First-principles data

Calculations on Fe3Co2 [P4/mmm, #123] with DFT (r2SCAN) yield a conventional cell volume (10 atoms) of 114.7 Å³.

With DFT (r2SCAN), we obtain for NaSc2PaS6 [R3, #146] a conventional cell volume (hexagonal axes) of 695.1 Å³ and a number of formula units Z of 3.

With DFT (r2SCAN), we obtain for Y5Si2O12 [C2/m, #12] a conventional cell volume (Z = 2) of 461.5 Å³.

Calculations on MnBiSbTe4 [R3m] with DFT (LDA) yield a conventional cell volume (hexagonal axes) of 619.5 Å³, a number of atoms in the cell of 21 and a volume per atom of 29.50 Å³.

With DFT (r2SCAN), we obtain for BaZnGe [P63/mmc] a conventional cell volume (Z = 2) of 165.8 Å³.

With DFT (PBEsol), we obtain for MnCoNi3 [Cm] a conventional cell volume of 107.4 Å³ and a number of formula units Z of 2.

Calculations on half-Heusler ErPtSb with SOGGA11 yield a conventional cell volume of 289.6 Å³ and a number of formula units Z of 4.

Calculations on Hf2NiN [Cmcm, #63] with DFT (r2SCAN) yield a conventional cell volume of 223.2 Å³ and a number of formula units Z of 4.